DFT results

double perovskite IrLaBa2O6 in R-3 by r2SCAN -> density 7.41 g/cm³
cubic InAgIrZr in F-43m by r2SCAN -> density 11.57 g/cm³, mean distance to the nearest neighbour 2.868 Å, lattice constant a 6.623 Å, mean distance from the Ag site to its 8 nearest neighbours 2.868 Å
tantalum lead oxide glass (Pb/(Ta+Pb) = 0.19) by r2SCAN+rVV10 (remark: a learned potential made the glass) -> density 7.731 g/cm³, Young's modulus 68.0 GPa, mean coordination of the cations 5.69, mean bond length 2.087 Å, formation energy -2.84 eV/atom
bismuth zirconium tantalum oxide glass (Zr/(Bi+Zr+Ta) = 0.2, Ta/(Bi+Zr+Ta) = 0.17) by r2SCAN+rVV10 (remark: a learned potential made the glass) -> density 8.085 g/cm³, Young's modulus 68.821 GPa, mean coordination of the cations 5.652, mean bond length 2.207 Å, formation energy -2.207 eV/atom
rhombohedral WTiN2 in R3m by r2SCAN -> density 10.96 g/cm³, cohesive energy 6.60 eV/atom, states at Fermi level 0.43 per eV per atom
hafnium aluminum zirconium silicon oxide glass (Al/(Hf+Al+Zr+Si) = 0.16, Zr/(Hf+Al+Zr+Si) = 0.16, Si/(Hf+Al+Zr+Si) = 0.08) by r2SCAN+rVV10 (remark: a learned potential made the glass) -> density 7.52 g/cm³
cubic In4Ag27Ni in Pm-3m by r2SCAN -> density 10.13 g/cm³, energy above competing phases 40 meV/atom, cohesive energy 2.86 eV/atom, states at Fermi level 0.31 per eV per atom
orthorhombic WScAs3 in Pnma by r2SCAN+rVV10 -> density 8.28 g/cm³, energy above competing phases 287 meV/atom, cohesive energy 4.77 eV/atom, states at Fermi level 0.50 per eV per atom
NpS in Fm-3m by r2SCAN -> density 9.84 g/cm³, formation energy with spin-orbit coupling -1.877 eV/atom
monoclinic CuRu in P2/m by r2SCAN -> density 10.88 g/cm³, energy above competing phases 27 meV/atom, cohesive energy 5.07 eV/atom, states at Fermi level 0.57 per eV per atom
Ta–Zr glass (63 at.% Ta and 37 at.% Zr) by r2SCAN (remark: a learned potential made the glass) -> density 12.098 g/cm³, mean coordination 12.557, mean bond length 3.075 Å, formation energy 0.182 eV/atom
tetragonal CoCaBN in P4/nmm by r2SCAN -> density 4.37 g/cm³
cubic Ti3MnSr4O12 in Im-3m by r2SCAN+U -> density 5.26 g/cm³, energy above competing phases 3 meV/atom
monoclinic MnB3 in C2/m by r2SCAN -> density 4.89 g/cm³, energy above competing phases 35 meV/atom, cohesive energy 5.69 eV/atom, states at Fermi level 0.18 per eV per atom
NiPd glass (atomic ratio Ni:Pd = 70:30) by r2SCAN (remark: a learned potential made the glass; some cells are partly ordered) -> density 10.1 g/cm³
triclinic Ta2K4Se9 in P1 by r2SCAN -> density 4.12 g/cm³, energy above competing phases 39 meV/atom, cohesive energy 3.86 eV/atom
MnFe14Al in Cmmm by r2SCAN -> density 7.50 g/cm³, energy above competing phases 37 meV/atom, cohesive energy 4.52 eV/atom, states at Fermi level 0.69 per eV per atom
germanium bismuth silicon oxide glass (Bi/(Ge+Bi+Si) = 0.34, Si/(Ge+Bi+Si) = 0.06) by r2SCAN+rVV10 (remark: a learned potential made the glass) -> density 5.778 g/cm³, Young's modulus 52.826 GPa, mean coordination of the cations 4.605, mean bond length 1.972 Å, formation energy -1.701 eV/atom
Na3Cu3SeS2 in Cmcm by r2SCAN+rVV10 -> density 4.11 g/cm³, energy above competing phases 28 meV/atom, cohesive energy 3.50 eV/atom
orthorhombic In2W3Ti5 in Pmmm by r2SCAN -> density 9.88 g/cm³, energy above competing phases 22 meV/atom, cohesive energy 5.38 eV/atom, states at Fermi level 0.64 per eV per atom
MgAl2SiP4 in Pmn21 by r2SCAN+rVV10 -> density 2.32 g/cm³, energy above competing phases 7 meV/atom, cohesive energy 4.15 eV/atom
HfAg3 in Pm-3m by r2SCAN -> density 11.25 g/cm³, mean distance to the nearest neighbour 2.970 Å, lattice constant a 4.200 Å, mean distance from the Hf site to its 12 nearest neighbours 2.970 Å
ZnGa2GeN4 in Pmn21 by r2SCAN -> density 6.07 g/cm³, energy above competing phases -1 meV/atom, cohesive energy 4.24 eV/atom
monoclinic ordered Ba0.25Sr0.75Ir in Pm by r2SCAN -> density 8.483 g/cm³, mean distance to the nearest neighbour 2.744 Å, lattice constant a 5.728 Å, lattice constant b 4.562 Å, lattice constant c 8.758 Å, β of the conventional cell 90.69 °